First-principles data

Cd5FeY [P4/mmm] by DFT (PBEsol) (remark: not the ground state) -> cell volume V (Z = 1) 150.1 Å³
Cd2MgO3 [C2/m] by HSEsol -> conventional cell volume 276.0 Å³, number of formula units Z 4
Ag4Zn [Immm] by r2SCAN meta-GGA -> volume of the unit cell 166.4 Å³, number of formula units Z 2
AsTeY [Pnma] by PET-MAD-S 1.6 (machine-learned potential) -> cell volume V (Z = 4) 306.2 Å³, volume per atom 25.52 Å³
BaSrBiVO6 [R3] by DFT (PBEsol) -> unit cell volume (hexagonal axes, Z = 3) 436.2 Å³, volume per atom 14.54 Å³
CsRbSe [P4/nmm] by DFT (PBEsol) -> unit-cell volume (6 atoms) 246.2 Å³, volume per atom 41.03 Å³
BaBiCdH [P4/nmm] by PET-OMAD-S (machine-learned potential) -> cell volume 198.5 Å³, number of atoms in the cell 8, volume per atom 24.81 Å³
Ag3VS2Te2 [Cmm2] by mBEEF -> unit-cell volume (Z = 2) 470.3 Å³